First-principles data

Cs2AgCuF5 (I4mm) by r2SCAN → volume of the conventional unit cell (18 atoms) 339.3 Å³
K2NiF4-type Ca2SiO4 (I4/mmm) by MACE-MPA-0 (machine-learned potential) → volume of the conventional unit cell 152.9 Å³, number of atoms in the cell 14
indium bromide (InBr3) (C2/m) by MS2 → volume of the conventional unit cell 541.4 Å³, number of formula units Z 4
intermetallic TaCo4Ga3 (I4/mmm) by r2SCAN → volume of the conventional unit cell (16 atoms) 196.8 Å³, volume per atom 12.30 Å³
intermetallic Mn2PdSn (F-43m) by PBE → volume of the conventional unit cell 257.8 Å³, number of atoms in the cell 16
Ni2SiP3 (P2_1) by r2SCAN → volume of the conventional unit cell (Z = 2) 164.3 Å³, volume per atom 13.69 Å³
intermetallic Cr16CoNi (C2/m) by PET-OMat-S (machine-learned potential) → volume of the conventional unit cell (Z = 2) 414.1 Å³
Ga2ClBr5 (Pm) by HSE06+D3 → volume of the conventional unit cell (8 atoms) 298.0 Å³, volume per atom 37.25 Å³
tetragonal SrZrO3 by rigid-ion Morse (force field) → volume of the conventional unit cell (Z = 4) 282.4 Å³, volume per atom 14.12 Å³
tin silicide (SnSi9) (I-4) by PBEsol → volume of the conventional unit cell 424.3 Å³, number of atoms in the cell 20, volume per atom 21.21 Å³
K2Ra2V3F12 (P-3m1) by r2SCAN+rVV10 → volume of the conventional unit cell (19 atoms) 278.4 Å³
body-centered cubic Mo by optB88-vdW → volume of the conventional unit cell (2 atoms) 31.55 Å³
intermetallic BaMgAu (P-62m) by r2SCAN → volume of the conventional unit cell (Z = 3) 266.3 Å³
MgCdZn2Te4 (R3m) by PET-MAD-S 1.6 (machine-learned potential) → volume of the conventional unit cell (hexagonal axes) 753.1 Å³, number of formula units Z 3
wurtzite-stannite Cu2CdGeS4 by vdW-DF2 → volume of the conventional unit cell 358.6 Å³, number of formula units Z 2
intermetallic Y3MgSn2 (P4/mmm) by r2SCAN → volume of the conventional unit cell 328.7 Å³, number of formula units Z 2, volume per atom 27.39 Å³
potassium niobium oxide (KNbO2) (R3m) by vdW-DF-cx → volume of the conventional unit cell (hexagonal axes) 151.3 Å³, number of atoms in the cell 12, volume per atom 12.61 Å³
SnTiO3 (Amm2) by LDA → volume of the conventional unit cell 120.1 Å³, number of formula units Z 2
Ca3GeTe4 (R-3m) by r2SCAN → volume of the conventional unit cell (hexagonal axes, 24 atoms) 748.8 Å³, volume per atom 31.20 Å³
CdGaBiTe2Se2 (C2) by SevenNet-l3i5 (machine-learned potential) → volume of the conventional unit cell 413.9 Å³, number of atoms in the cell 14
PbSO3 (P21/m) by r2SCAN → volume of the conventional unit cell 147.0 Å³, number of formula units Z 2
rock-salt LaP (Fm-3m) by PW91 → volume of the conventional unit cell (8 atoms) 221.6 Å³
rubidium strontium thallium iodide (RbSr2TlI6) (R3) by PET-OMAD-S+D3(BJ) (machine-learned potential) → volume of the conventional unit cell (hexagonal axes) 1321 Å³, number of atoms in the cell 30, volume per atom 44.03 Å³
Janus PtSSe (P3m1) by PBE+D3(BJ) → volume of the conventional unit cell (3 atoms) 55.16 Å³, volume per atom 18.39 Å³
intermetallic ScTiCu (P4/nmm) by HSE06 → volume of the conventional unit cell 105.2 Å³, number of formula units Z 2, volume per atom 17.53 Å³
lanthanum gallium bromide (La2Ga2Br) (R-3m) by PBE → volume of the conventional unit cell (hexagonal axes) 400.4 Å³, number of atoms in the cell 15
wurtz-stannite Ag2CdGeS4 by PBEsol → volume of the conventional unit cell 356.1 Å³, number of atoms in the cell 16
La2ZrScBiSb (Imm2) by PET-OMat-S (machine-learned potential) → volume of the conventional unit cell (12 atoms) 350.7 Å³
potassium bismuth oxide (KBiO2) (R-3m) by WC → volume of the conventional unit cell (hexagonal axes) 208.5 Å³, number of atoms in the cell 12
CsGeFI2 (Pm) by optB88-vdW → volume of the conventional unit cell (Z = 2) 356.5 Å³
intermetallic YMnNi2 (R-3m) by r2SCAN → volume of the conventional unit cell (hexagonal axes) 200.9 Å³, number of atoms in the cell 12, volume per atom 16.74 Å³
barium nickel germanide (BaNi2Ge) (P6_3/mmc) by LDA → volume of the conventional unit cell 154.1 Å³, number of atoms in the cell 8